compound & space group & method & result \\
\hline
Cs₂HgF₄ & I4/mmm, no. 139 & r²SCAN & unit cell volume 314.6 Å³; number of atoms in the cell 14 \\
Ba2AgAuAs2 & P-6m2 & vdW-DF-C09 & conventional cell volume (6 atoms) 161.4 Å³ \\
vacancy-ordered double perovskite caesium hexachloroplumbate(IV) & - & r²SCAN & cell volume 1170 Å³; number of atoms in the cell 36 \\
Ti4MoRh3 & P4/mmm & PBEsol & volume of the conventional unit cell (Z = 1) 117.1 Å³ \\
Th₄C₃P & Pm3̄m, no. 221 & PBEsol & volume of the conventional unit cell (Z = 1) 163.1 Å³ \\
BaMgS₂O₈ & P3̄m1, no. 164 & HSE06 & volume of the conventional unit cell (12 atoms) 169.7 Å³ \\
Rh₃Ir & P6₃/mmc, no. 194 & r²SCAN & cell volume 111.0 Å³; number of formula units Z 2 \\
InAl₃As₃Bi & P3m1, no. 156 & PBEsol & unit-cell volume 210.0 Å³; number of atoms in the cell 8 \\
Au₆Zn₅Sn & P2/m, no. 10 & r²SCAN & volume of the conventional unit cell (Z = 1) 199.9 Å³ \\
In2Ga2As3Sb & R3m & SevenNet-l3i5 (machine-learned potential) & cell volume (hexagonal axes) 679.8 Å³; number of atoms in the cell 24; volume per atom 28.33 Å³ \\
CaZn5O6 & P31m & rigid-ion Morse (force field) & unit cell volume (12 atoms) 150.3 Å³ \\
TaSnSe₂ & P6₃/mmc, no. 194 & r²SCAN & unit cell volume 188.7 Å³; number of formula units Z 2 \\